First-principles data

PtSO₄ (Cc, no. 9) by r2SCAN+rVV10 -> calculated SOC-corrected minimum direct gap 2.04 eV
Cs₂ZrAg₂Po₄ (C222, no. 21) by r2SCAN+rVV10 -> calculated SOC-corrected minimum direct gap 1.41 eV
Ba₂CdUS₆ (C2/m, no. 12) by r2SCAN+rVV10 -> calculated SOC-corrected minimum direct gap 0.89 eV
Ba₂SrWO₆ (Pn-3, no. 201) by r2SCAN meta-GGA -> calculated SOC-corrected minimum direct gap 3.29 eV
Cs₃AcTa₂O₈ (P-3m1, no. 164) by r2SCAN meta-GGA -> calculated SOC-corrected minimum direct gap 4.97 eV
Mg₂Te₃ (C2/c, no. 15) by r2SCAN+rVV10 -> calculated SOC-corrected minimum direct gap 1.73 eV
Cs2Ni2PtSe4 (Fmmm) by r2SCAN+rVV10 -> calculated SOC-corrected minimum direct gap 1.18 eV
MgHfPd₂Sb₂ (I-42d, no. 122) by r2SCAN meta-GGA -> calculated SOC-corrected minimum direct gap 0.38 eV